First-principles data

| compound | symmetry | case | method | remark | result | expt. |
|---|---|---|---|---|---|---|
| AlB2-type tantalum diboride | P6/mmm, no. 191 | - | DFT (PBEsol) | - | near-Fermi-level density of states (DOS, window half-width ≈ 0.2 eV) 0.336 states/eV per atom; average vF 8.795 10⁵ m/s; Drude plasma energy ħω_p averaged over directions 9.196 eV; Drude plasma frequency for light polarized in the basal plane 9.089 eV; bare c-axis plasma frequency ωp,c 9.407 eV; mean ρ0 × λ over crystal directions 5.731 10⁻¹⁶ Ω m² | - |
| tetragonal Ta2MnB2 | P4/mbm, no. 127 | - | r2SCAN meta-GGA | - | maximum local moment m_max 1.35 μ_B; volume magnetization μ0M 0.00 T; Fermi-level spin polarization magnitude 0.0 %; energetic preference for ferromagnetism over the lowest-lying alternative ordering -27 meV per magnetic atom | - |
| rhombohedral NaTlO2 | R-3m, no. 166 | - | r2SCAN meta-GGA | - | D_calc 8.02 g cm⁻³; energy relative to the most stable decomposition products -151 meV per atom; cohesive energy Ec 3.42 eV atom⁻¹ | - |
| orthorhombic thallium calcium bromide | Cmcm, no. 63 | - | r²SCAN+rVV10 | - | D_calc 5.07 g cm⁻³; energy relative to the most stable decomposition products -22 meV per atom; cohesive energy Ec 3.59 eV atom⁻¹ | - |
| tetragonal ordered LiSn0.5Ge0.5S2 | I-42m, no. 121 | - | HSE06 hybrid DFT | - | theoretical band gap 2.41 eV | - |
| cubic MnBe4Al | F-43m, no. 216 | - | r2SCAN meta-GGA | - | formation energy -0.18 eV atom⁻¹ | - |
| zinc-blende indium(III) phosphide | - | - | GW (G0W0 from PBE) | - | theoretical band gap 1.20 eV | band gap = 1.34 eV (zincblende, 300 K, direct) |
| orthorhombic In2VI4 | Pbam, no. 55 | - | DFT (PBE) | - | net magnetization 0.43 Bohr magnetons per atom | - |
| rhombohedral Li3In2 | R-3m, no. 166 | - | DFT (PBEsol) | - | near-Fermi-level density of states (DOS, window half-width ≈ 0.2 eV) 0.208 states/eV per atom; G_Hill 24.11 GPa; Hill Young's modulus EH 58.61 GPa; C11 84.42 GPa; C12 15.94 GPa; C13 6.57 GPa | - |
| SnGe3Si8 | P3m1 | P substituting for Si (site 4 of 8), 1 in 24 | revPBE | doubtful: it includes the strain energy of another functional's geometry | substitutional energy 0.49 eV | - |
| cubic Li2ZnGa | F-43m, no. 216 | - | linear response in PBEsol | - | electron-phonon coupling constant 0.35 | - |
| NaCl-type sodium hydride | - | +1% biaxial strain parallel to (001), zero out-of-plane strain | DFT (PBEsol) | - | low-frequency dielectric constant 10.1 | - |